Computed values

Within r2SCAN, Ca<sub>3</sub>Ce<sub>2</sub>NpN<sub>6</sub> (C2/m) is found to have a m*<sub>h</sub>,a of 5.1 m0, a m<sub>h</sub>* (∥ b) of 5.5 m0 and an effective hole mass along the ab-plane normal of 32 m0.